Calculated properties

| Crystal | Space group | System | Method | Remark | γ_surf [J/m^2] |
|---|---|---|---|---|---|
| LiLaBi2 | P4/nmm | (001) surface, ending in half a plane of Bi over La | r2SCAN+rVV10 | - | 0.9 |
| (100)-oriented CaCu2GeS4 surface | #121 | 14.5 Å film | PBEsol+D3(BJ) | doubtful: it includes the strain energy of another functional's geometry | 1.0 |
| K2Zn3(SeO3)4 | C2/c | (100) surface, ending in K over Se | r2SCAN | - | 0.2 |
| CaPd6Ag | P4/mmm | (001) surface | r2SCAN+rVV10 | - | 1.6 |